formula, space group, theory, remark, result
Ti₂CuAu₃, #99, DFT (PBEsol), another spin order may be lower, magnetic moment 0.57 μB/formula unit
Fe₂Ga₂S₅, #194, r²SCAN+rVV10, -, total spin moment 0.00 μB/formula unit
PtAl₄, #12, DFT (r2SCAN), -, net magnetic moment per f.u. 0.00 Bohr magnetons
LaCr₂B₆, #71, DFT (r2SCAN), -, magnetic moment 0.00 μB per formula unit